DFT results

r²SCAN+U predicts that RbFe3O5 [Fm-3, no. 202] has a magnetization allowing for noncollinear spins of 0.00 T and an E_FM − E_min (minimum over collinear and non-collinear orders) of 294 meV per magnetic atom.
r²SCAN+U predicts that Zn2FeScO5 [P-3m1, no. 164] has a magnetization allowing for noncollinear spins of 0.00 T and an E_FM − E_min (minimum over collinear and non-collinear orders) of 244 meV per magnetic atom.